InGa4AlSb6 in Cm, neutral Sb vacancy (site 2 of 4), 36-atom cell, from the pure elements | r2SCAN+D4+SOC (remark: doubtful: it includes the strain energy of another functional's geometry) | formation energy: 3.50 eV